Computed values

Q: What does r2SCAN give for monoclinic As9 Mg2 Si4 Zn3 (#5)?
A: The cell volume V (36 atoms) is 805.7 Å³.

Q: What does r2SCAN give for Zr4N5 (I4/m)?
A: The cell volume V is 234.9 Å³, the number of atoms in the cell is 18 and the volume per atom is 13.05 Å³.

Task: estimate the r2SCAN result for monoclinic Cu2 Hg1 In2 Se5 (#8).
Answer: conventional cell volume 510.4 Å³ and number of formula units Z 2

Task: estimate the HSE06 result for MgLa2Ga3 (P4/mmm).
Answer: cell volume V 143.7 Å³ and number of formula units Z 1

Q: What does rigid-ion Morse (force field) give for monoclinic Ge1 O6 Ti2 (#5) (remark: doubtful)?
A: The conventional cell volume (18 atoms) is 332.5 Å³.

Task: estimate the HSE06+D3(BJ) result for monoclinic S8 Ta2 Ti1 V1 (#10).
Answer: volume of the conventional unit cell (Z = 1) 215.5 Å³

Task: estimate the LDA result for CdP2 (I4122).
Answer: unit cell volume 256.0 Å³ and number of atoms in the cell 12

Task: estimate the PET-MAD-S 1.6 (machine-learned potential) result for NbWV2Si4 (Pmm2) (remark: doubtful: it relaxed to a cell whose proportions differ from the given one's by over 8%).
Answer: cell volume 112.4 Å³ and number of formula units Z 1

Q: What does PBE+D3(BJ) give for trigonal Pt4 S3 Se2 Te3 (#156)?
A: The cell volume V is 247.4 Å³ and the number of atoms in the cell is 12.

Task: estimate the r2SCAN result for rhombohedral Ga4 Ge1 Rh5 (#166).
Answer: cell volume (hexagonal axes) 410.7 Å³ and number of atoms in the cell 30

Task: estimate the r2SCAN result for monoclinic Cu1 F1 H1 O1 (#9).
Answer: cell volume V (Z = 4) 160.0 Å³

Q: What does rMS-RPBEl give for monoclinic Au1 Sb1 (#11)?
A: The conventional cell volume is 88.44 Å³ and the number of atoms in the cell is 4.

Q: What does r2SCAN give for hexagonal As1 H1 Zr1 (#187)?
A: The conventional cell volume is 41.73 Å³ and the number of formula units Z is 1.

Q: What does r2SCAN give for orthorhombic Ni2 Sb1 Sc6 (#71)?
A: The conventional cell volume is 740.9 Å³ and the number of atoms in the cell is 36.

Task: estimate the OFR2 result for C14 HfAl2 (P63/mmc).
Answer: unit cell volume (12 atoms) 202.6 Å³

Task: estimate the r2SCAN result for hexagonal Am4 Fe1 O1 S6 (#186).
Answer: cell volume 488.6 Å³ and number of atoms in the cell 24

Q: What does r2SCAN give for tetragonal Ge1 Sb1 Zr1 (#129)?
A: The conventional cell volume (Z = 2) is 127.2 Å³.

Q: What does r²SCAN+rVV10 give for tetragonal As4 Si1 Sr4 (#121)?
A: The unit cell volume is 513.2 Å³ and the number of formula units Z is 2.

Task: estimate the PBEsol result for tetragonal Ba2 O6 Sn1 Ta1 (#123).
Answer: unit cell volume 145.1 Å³, number of atoms in the cell 10 and volume per atom 14.51 Å³

Q: What does rVV10 give for cubic C1 Mg1 Ni3 (#221)?
A: The volume of the conventional unit cell (5 atoms) is 56.60 Å³ and the volume per atom is 11.32 Å³.

Q: What does HSE06 give for La2Zr2O7 (Fd-3m)?
A: The unit cell volume is 1254 Å³ and the number of atoms in the cell is 88.

Q: What does MACE-MPA-0 (machine-learned potential) give for tetragonal Ca2 O6 Ru1 Ti1 (#87)?
A: The volume of the unit cell is 234.0 Å³ and the number of atoms in the cell is 20.

Q: What does OFR2 give for hexagonal VSi2?
A: The unit cell volume is 112.2 Å³ and the number of formula units Z is 3.

Q: What does LDA give for WIrGe (F-43m)?
A: The volume of the unit cell is 202.4 Å³, the number of atoms in the cell is 12 and the volume per atom is 16.87 Å³.